TM run on ScVO4 (Cmcm) finished: conventional cell volume (Z = 4) = 312.8 Å³
r2SCAN meta-GGA run on NbMo3Fe4Si3P (Pm) finished: conventional cell volume = 156.5 Å³, number of formula units Z = 1, volume per atom = 13.04 Å³
r2SCAN meta-GGA run on Na2Er2HfS6 (C2/m) finished: conventional cell volume = 512.8 Å³, number of formula units Z = 2, volume per atom = 23.31 Å³
PET-MAD-S 1.6 (machine-learned potential) run on Rb2CdF4 (I4/mmm) finished: conventional cell volume = 269.2 Å³, number of formula units Z = 2, volume per atom = 19.23 Å³
PET-MAD-S 1.6+D3(BJ) (machine-learned potential) run on fluorite CaF2 finished: conventional cell volume (Z = 4) = 160.3 Å³
HSE06+D3 run on InSe (R3m) finished: conventional cell volume (hexagonal axes, 12 atoms) = 337.3 Å³
vdW-DF3-opt2 run on Hg2PO3F (Cm) finished: conventional cell volume (14 atoms) = 251.3 Å³
r2SCAN meta-GGA run on BaSrSnO4 (C2/m) finished: conventional cell volume (28 atoms) = 438.8 Å³
DFT (PBEsol) run on zinc-blende CdS finished: conventional cell volume = 198.6 Å³, number of atoms in the cell = 8
PET-OMat-S (machine-learned potential) run on orthorhombic CaSnO3 finished: conventional cell volume = 257.1 Å³, number of formula units Z = 4, volume per atom = 12.86 Å³
MACE-MPA-0+D3(BJ) (machine-learned potential) run on Sb2SSeTe (R3m) finished: conventional cell volume (hexagonal axes, 15 atoms) = 405.4 Å³
PET-OMat-S (machine-learned potential) run on Ti3MoN2 (Imm2) finished: conventional cell volume = 150.1 Å³, number of formula units Z = 2